Formula  Space group  Case  Method  Remark  Result
C₃H₂K₂O₅  P2₁/c, #14  -  r²SCAN+rVV10  -  m_e*[010] 3.0 m0; effective mass of electrons at an angle of 17° to [101̄] 4.5 m0; effective mass of electrons at an angle of 16° to [101] 10 m0
VBaTeO₆  P3̄1c, #163  (101̄1)-oriented surface  r²SCAN  -  surface energy 0.38 J m⁻²
SrCu2Au10  Fmmm  -  r²SCAN  -  interband imaginary permittivity ε″ at 0.5 eV 108; interband imaginary permittivity ε″ at 0.75 eV 59; interband imaginary permittivity ε″ at 1 eV 46; interband imaginary permittivity ε″ at 1.25 eV 29; interband imaginary permittivity ε″ at 1.5 eV 18; interband imaginary permittivity ε″ at 2 eV 9.5
InHgSBr  P3m1, #156  -  r²SCAN+rVV10  -  minimum indium–sulfur bond distance d_min 2.52 Å; minimum mercury–indium bond distance d_min 2.65 Å; minimum mercury–bromine bond distance d_min 2.83 Å
C14H11ClN2OS  P-1  -  r²SCAN+rVV10  -  energy separation between the two highest valence bands 0.09 eV
Al₃Au₂RhZr₃  P6̄2m, #189  -  r²SCAN  -  minimum rhodium–aluminum bond distance d_min 2.62 Å; minimum gold–aluminum bond distance d_min 2.63 Å; minimum zirconium–rhodium bond distance d_min 2.76 Å
C15H16N5O3  P-1  -  r²SCAN+rVV10  -  conduction-band density-of-states effective mass 14 m0; effective density of states in the conduction band at room temperature 1.3e+21 per cm³; energy separation to the next conduction band of the same spin 0.74 eV; hole effective mass m_p* 49 m0; DOS effective mass m*_DOS (holes) 13 m0; valence band effective density of states N_v at room temperature 1.2e+21 per cm³
HfGeO₄  Cmmm, #65  +2% biaxial strain in the (001) plane  PBEsol  -  strain energy 9.850 meV atom⁻¹; direction-averaged in-plane stress σ_ip (positive for tension) 7.289 GPa
SrTeO₄  Pbcn, #60  at 300 K  r²SCAN  -  single-grain lattice thermal conductivity κ_l (a axis, 100 nm grain) 2.3 W m-1 K-1; lattice thermal conductivity along the b axis within a single 100 nm grain 1.3 W m-1 K-1; lattice thermal conductivity along the c axis within a single 100 nm grain 2.9 W m-1 K-1
Rb2PbPu3O12  R-3m  -  r²SCAN  -  magnetic moment per atom 0.00 Bohr magnetons per atom
ZnMgSe₂  R3m, #160  zinc-on-selenium antisite defect, site 3a at 0 0 0.13, in the growth that favours it most  r²SCAN+rVV10 with HSE06 band edges  -  defect formation energy at the valence band maximum (q = +2) -0.14 eV; defect formation energy at the valence band maximum (q = +1) 1.19 eV; defect formation energy at the valence band maximum (q = 0) 2.94 eV; defect formation energy at the valence band maximum (q = -1) 5.36 eV; defect formation energy at the valence band maximum (q = -2) 8.34 eV
MnO(SO4)  Pnma  -  r²SCAN+U  without LO-TO splitting  highest phonon wavenumber at q = 0 (without LO–TO splitting) 1212 1/cm
Ga₄YSr  I4̄m2, #119  -  OFR2  -  atomic volume 22.1 Å³ per atom
Co3Te2Se2  C2/m  -  r²SCAN  -  logarithmic derivative of the magnetic moment with respect to volume 2.13; incompressibility K 70.5 GPa
UPS  P4/nmm, #129  -  PBEsol  -  DOS within ~0.2 eV of E_F 1.614 states/eV per atom; spin polarisation of the electronic states near the Fermi level 70.80 %; isotropic shear modulus μ (Hill approximation) 68.96 GPa; isotropic Young's modulus in the Voigt–Reuss–Hill (VRH) scheme 172.7 GPa; C11 201.8 GPa; C12 123.4 GPa
C₃H₃BrO₂  Cmc2₁, #36  at 3 GPa  HSE06+BSE  -  E_b (lowest direct exciton) 1.636 eV; spectral position of the lowest-energy bright exciton 3.219 eV; onset energy of strong light absorption (abs. coeff. 10/μm) 3.081 eV
Ti₄LaBa₃O₁₂  P4/mmm, #123  -  r²SCAN+U  -  La-site V_zz -3.20 ×10²¹ V/m²; quadrupole asymmetry parameter for lanthanum 0.00; La NQCC (absolute value) 15.9 MHz; highest-frequency La NQR line 3.42 MHz; Ti-site V_zz 0.79 ×10²¹ V/m²; quadrupole asymmetry parameter for titanium 0.28
RhDySr₃O₆  R3̄c, #167  -  r²SCAN shifted to the HSE06 gap  4f levels left out  absorption threshold for vertical transitions at α = 1 μm⁻¹ 4.18 eV; computed absorption onset energy minus bandgap 0.12 eV; absorption threshold for vertical transitions at α = 10 μm⁻¹ 4.40 eV; direct optical absorption coefficient α at λ = 589 nm 0.00 per μm; ideal PCE at 0.5 μm absorber thickness (direct transitions only) 0.0 %
Zn₃HgSTe₃  Amm2, #38  -  HSE06  -  unit cell dimension a 4.314 Å; cell parameter along the b axis 8.580 Å; cell parameter along the c axis 12.15 Å
Rb₃CsSe₂  P4̄m2, #115  on the lattice of CsRb3S2  PBEsol  -  softest optical mode frequency at q = 0 (negative if unstable) 51.39 1/cm
Sc₃Y₅Se₈  R3̄m, #166  -  r²SCAN  -  interband imaginary permittivity ε″ at 0.5 eV 10; interband imaginary permittivity ε″ at 0.75 eV 4.4; interband imaginary permittivity ε″ at 1 eV 3.3; interband imaginary permittivity ε″ at 1.25 eV 2.8; interband imaginary permittivity ε″ at 1.5 eV 2.4; interband imaginary permittivity ε″ at 2 eV 2.0
brannerite-type V₂ZnO₆  -  holmium incorporated on the zinc sublattice  r²SCAN with HSE06 band edges  further charges may be stable  number of unpaired electrons outside 4f shells in charge state +1 0.00; number of unpaired electrons outside 4f shells in charge state 0 1
C15 Laves phase Ir₂Ce  -  -  r²SCAN  -  Ce spin moment 0.38 μ_B
GaAlB2N4  Amm2  +0.8% biaxial strain in the (001) plane  PBEsol  -  softest optical mode frequency at q = 0 (negative if unstable) 198.7 1/cm; κ_l,avg (300 K) 65.11 W m-1 K-1; average κ_L at room temperature (isotopically pure) 68.61 W m-1 K-1